Computed values

At the r²SCAN level, triclinic Ir2Sr13 [#2] shows an E_above_hull of 11 meV per atom, an energy of cohesion of 2.64 eV/atom, a density of 3.45 g/cm3 and a DFT+SOC formation energy of -0.119 eV/atom.
At the r²SCAN level, monoclinic Pu2LaBa3O9 [#12] shows an E_above_hull of 57 meV per atom, an energy of cohesion of 6.06 eV/atom, a density of 7.51 g/cm3 and a DFT+SOC formation energy of -3.293 eV/atom.
At the r²SCAN+rVV10 level, orthorhombic InBiSr2Te5 [#36] shows an E_above_hull of 13 meV per atom, an energy of cohesion of 3.49 eV/atom, a density of 6.09 g/cm3 and a DFT+SOC formation energy of -1.060 eV/atom.
According to r²SCAN+rVV10, monoclinic BiLa2K3S6 [#12] has an E_above_hull of 0.0 meV per atom, an energy of cohesion of 4.48 eV/atom, a density of 3.93 g/cm3 and a DFT+SOC formation energy of -1.759 eV/atom.
At the r²SCAN level, orthorhombic SnSrO3 [#74] shows an E_above_hull of 0.0 meV per atom, an energy of cohesion of 5.19 eV/atom, a density of 6.37 g/cm3 and a DFT+SOC formation energy of -2.473 eV/atom. When SnSrO3 (orthorhombic, Pnma) is measured, the density is 6.56 g/cm³ (powder, X-ray density).
At the r²SCAN level, monoclinic TaTl2RbF8 [#10] shows an E_above_hull of 87 meV per atom, an energy of cohesion of 4.57 eV/atom, a density of 5.35 g/cm3 and a DFT+SOC formation energy of -2.882 eV/atom.
At the r²SCAN+U level, monoclinic CoLi3NaTeO6 [#5] shows an E_above_hull of 7 meV per atom, a density of 4.55 g/cm3 and a DFT+SOC formation energy of -1.827 eV/atom.
According to r²SCAN+U, orthorhombic CeRbCl4 [#62] has an E_above_hull of 15 meV per atom and a density of 3.68 g/cm3.
At the r²SCAN+rVV10 level, monoclinic Cs8At3Br4 [#12] shows an E_above_hull of 72 meV per atom, a density of 3.90 g/cm3 and a DFT+SOC formation energy of -1.627 eV/atom.
At the r²SCAN+U level, Cs2InV2F7 [I4/mmm] shows an E_above_hull of 96 meV per atom and a density of 4.92 g/cm3.
At the r²SCAN level, monoclinic PbLiKO3 [#11] shows an E_above_hull of 18 meV per atom, an energy of cohesion of 3.77 eV/atom, a density of 5.55 g/cm3 and a DFT+SOC formation energy of -1.440 eV/atom.
At the r²SCAN level, rhombohedral SnSrF6 [#166] shows an E_above_hull of 23 meV per atom, an energy of cohesion of 4.60 eV/atom, a density of 4.84 g/cm3 and a DFT+SOC formation energy of -3.308 eV/atom.
According to r²SCAN, monoclinic Ti4K2O9 [#12] has an E_above_hull of 0.0 meV per atom, an energy of cohesion of 6.18 eV/atom and a density of 3.44 g/cm3.
At the r²SCAN level, LiZr2N3 [Immm] shows an E_above_hull of 0.0 meV per atom, an energy of cohesion of 6.26 eV/atom and a density of 5.47 g/cm3.
At the r²SCAN level, hcp YH3 [#185] shows an E_above_hull of 0.0 meV per atom, an energy of cohesion of 3.50 eV/atom and a density of 3.99 g/cm3. In experiments on YH3 (hexagonal close-packed), the density is 3.946 g/cm³ (X-ray density).
According to r²SCAN+rVV10, orthorhombic In2Ba5As6 [#55] has an E_above_hull of 4 meV per atom, an energy of cohesion of 3.83 eV/atom and a density of 5.44 g/cm3.